LiIr2Sb in Fm-3m; r2SCAN meta-GGA; magnetization M 0.00 μB per atom
orthorhombic Ni2Ac3Ca2N3 in Cmmm; r2SCAN meta-GGA; magnetization M 0.00 μB per atom
rhombohedral trifluoroborane in R-3c; r2SCAN+D4; magnetization M 0.00 μB per atom
K3P2Cl9 in P321; DFT (PBE); magnetization M 0.00 μB per atom
KNb2O5 in I41/amd; r2SCAN meta-GGA; magnetization M 0.00 μB per atom
tetragonal CuBiBaS3 in P4/nmm; DFT (PBE); magnetization M 0.00 μB per atom
tetragonal Al2Zn2Ba in I4/mmm; r2SCAN meta-GGA; magnetization M 0.00 μB per atom
orthorhombic U3BC3 in Cmcm; r2SCAN meta-GGA; magnetization M 0.00 μB per atom